- GaN (gallium(III) nitride), P_N–H_i pair: HSE06 metastable transition level above valence band (0/-1) 2.09 eV, metastable transition level below conduction band (0/-1) 1.11 eV